Calculated properties

compound & space group & functional & remark & result \\
\hline
BaGdCl$_{5}$ & C2/c & r²SCAN+rVV10 & - & volume of the unit cell 716.5 Å³; number of formula units Z 4 \\
K2AsS3 & C2/m & r2SCAN & - & volume of the unit cell 742.3 Å³; number of atoms in the cell 24 \\
MgSc$_{2}$GeO$_{6}$ & P$\bar{3}$m1 & r2SCAN & - & volume of the unit cell 119.1 Å³; number of formula units Z 1; volume per atom 11.91 Å³ \\
Mg2Pd & Fm-3m & PBEsol & - & volume of the unit cell 244.1 Å³; number of atoms in the cell 12 \\
PbMg$_{3}$Zn$_{20}$O$_{24}$ & R3 & HSE06 & - & volume of the unit cell (hexagonal axes, Z = 3) 1761 Å³ \\
Hg$_{4}$SSe$_{3}$ & P$\bar{4}$3m & Stillinger-Weber (force field) & - & volume of the unit cell 218.8 Å³; number of formula units Z 1 \\
Li2ThBr6 (lithium thorium bromide) & P-31m & rVV10 & - & volume of the unit cell 263.9 Å³; number of formula units Z 1; volume per atom 29.33 Å³ \\
Zr$_{3}$VCN$_{3}$ & P4/mmm & MACE-MPA-0 (machine-learned potential) & not the ground state & volume of the unit cell (8 atoms) 93.20 Å³ \\
CaMnCo4O8 & F-43m & PBE+U & - & volume of the unit cell (Z = 4) 589.1 Å³ \\
2H-WSSe & P63mc & r²SCAN+D3(BJ) & - & volume of the unit cell 115.0 Å³; number of atoms in the cell 6 \\
K$_{5}$AmO$_{5}$ & C2/m & r2SCAN & - & volume of the unit cell 416.0 Å³; number of formula units Z 2 \\
Pb$_{4}$CaO$_{5}$ & I4/m & PBEsol & - & volume of the unit cell (20 atoms) 359.4 Å³ \\